{"compound": "F6 Ti1 Zn1", "space_group": "Fm-3m", "method": "r²SCAN", "unit-cell volume (Z = 4) [Å³]": 466.5, "volume per atom [Å³]": 14.58}
{"compound": "Cu1 I1 O2 Sr2", "space_group": "R-3m", "method": "optB88-vdW", "conventional cell volume (hexagonal axes, Z = 3) [Å³]": 427.1, "volume per atom [Å³]": 23.73}
{"compound": "Ir1 Rh2 Sc3 Sn3", "space_group": "P-62m", "method": "r²SCAN", "unit cell volume [Å³]": 170.7, "number of formula units Z": 1, "volume per atom [Å³]": 18.97}
{"compound": "O1 Sr1 Te1 Zn1", "space_group": "P63mc", "method": "MACE-MPA-0 (machine-learned potential)", "volume of the conventional unit cell [Å³]": 192.1, "number of atoms in the cell": 8}
{"compound": "Ag1 As2 Cr2 S4", "space_group": "R-3m", "method": "r²SCAN", "unit cell volume (hexagonal axes) [Å³]": 528.4, "number of formula units Z": 3}
{"compound": "Al4 As1 In2 P5", "space_group": "P3m1", "method": "PET-OMAD-S (machine-learned potential)", "conventional cell volume [Å³]": 269.2, "number of atoms in the cell": 12}
{"compound": "zinc blende LiBr", "method": "MACE-MPA-0 (machine-learned potential)", "volume of the conventional unit cell (8 atoms) [Å³]": 209.3}
{"compound": "Pb5S4Te", "space_group": "R-3m", "method": "r2SCAN+rVV10", "unit-cell volume (hexagonal axes) [Å³]": 829.8, "number of atoms in the cell": 30}
{"compound": "C4 Ge2 Nb1 Si5", "space_group": "P3m1", "method": "r2SCAN-L", "unit-cell volume [Å³]": 165.0, "number of formula units Z": 1, "volume per atom [Å³]": 13.75}
{"compound": "Al1 Pt2 Ti1", "space_group": "Fm-3m", "method": "r²SCAN", "unit cell volume (Z = 4) [Å³]": 243.4}
{"compound": "I3 Pb1 Tl1", "space_group": "Cmcm", "method": "AM05", "unit cell volume [Å³]": 829.9, "number of atoms in the cell": 20}
{"compound": "Ge4 Si1 Sn5", "space_group": "Imm2", "method": "HSE", "volume of the unit cell [Å³]": 566.8, "number of formula units Z": 2}
{"compound": "Ge1 Na3 Ni1 Sr1", "space_group": "P21/m", "method": "r²SCAN", "volume of the conventional unit cell [Å³]": 362.0, "number of atoms in the cell": 12}
{"compound": "NbPS", "space_group": "C2/m", "method": "GGA-PBEsol", "conventional cell volume (12 atoms) [Å³]": 189.5, "volume per atom [Å³]": 15.79}
{"compound": "B6 Cr2 Li1", "space_group": "P6/mmm", "method": "r²SCAN", "conventional cell volume [Å³]": 70.65, "number of atoms in the cell": 9, "volume per atom [Å³]": 7.850}
{"compound": "Mo2 Nb1 Ta3", "space_group": "P4/mmm", "method": "HSE12s", "volume of the conventional unit cell [Å³]": 102.0, "number of formula units Z": 1, "volume per atom [Å³]": 17.01}
{"compound": "C1 Ga1 V2", "space_group": "P63/mmc", "method": "GGA-PBEsol", "unit cell volume [Å³]": 92.72, "number of formula units Z": 2}
{"compound": "alpha-LiSiON", "method": "r²SCAN", "cell volume [Å³]": 156.3, "number of formula units Z": 4}
{"compound": "Sr3Cu2Sc2O5S2", "space_group": "I4/mmm", "method": "GGA-PBEsol", "volume of the conventional unit cell (28 atoms) [Å³]": 418.0}
{"compound": "Ag1 Au1 Sc1", "space_group": "I4mm", "method": "rev-vdW-DF2", "volume of the unit cell (6 atoms) [Å³]": 110.2}
{"compound": "CaSrF4", "space_group": "R-3m", "method": "PW91", "cell volume (hexagonal axes) [Å³]": 274.6, "number of atoms in the cell": 18}
{"compound": "Au4 Hf3", "space_group": "R-3", "method": "SevenNet-0 (machine-learned potential)", "cell volume V (hexagonal axes, Z = 6) [Å³]": 816.1, "volume per atom [Å³]": 19.43}
{"compound": "Ga4 In2 S3 Te3", "space_group": "Cm", "method": "MACE-MPA-0+D3(BJ) (machine-learned potential)", "volume of the unit cell [Å³]": 633.2, "number of atoms in the cell": 24}
{"compound": "AlInTe3", "space_group": "R3m", "method": "rev-vdW-DF2", "unit cell volume (hexagonal axes) [Å³]": 477.5, "number of atoms in the cell": 15}
{"compound": "Hg1 Se3 Te1 Zn3", "space_group": "Pm", "method": "HSE", "unit cell volume (8 atoms) [Å³]": 207.9}
{"compound": "Pd1 Sc1", "space_group": "Cmmm", "method": "r²SCAN", "cell volume (Z = 2) [Å³]": 71.80, "volume per atom [Å³]": 17.95}
{"compound": "Al1 Ga1 S1 Se2", "space_group": "P43", "method": "PET-OMat-S (machine-learned potential)", "conventional cell volume (20 atoms) [Å³]": 569.6, "volume per atom [Å³]": 28.48}
{"compound": "Li6 Mg1 O4", "space_group": "Cmcm", "method": "r²SCAN", "cell volume (Z = 4) [Å³]": 398.6}
{"compound": "RbSc2F7", "space_group": "Cmmm", "method": "SevenNet-l3i5 (machine-learned potential)", "volume of the conventional unit cell (20 atoms) [Å³]": 298.4}
{"compound": "Ag3 I3 P16", "space_group": "Pmn21", "method": "r²SCAN", "unit cell volume [Å³]": 1126, "number of atoms in the cell": 44}
{"compound": "bcc Cr", "method": "BEEF-vdW", "volume of the conventional unit cell [Å³]": 23.12, "number of atoms in the cell": 2, "volume per atom [Å³]": 11.56}
{"compound": "F5 Fr2 Nb1 O1", "space_group": "I4mm", "method": "r²SCAN", "conventional cell volume [Å³]": 413.8, "number of formula units Z": 2}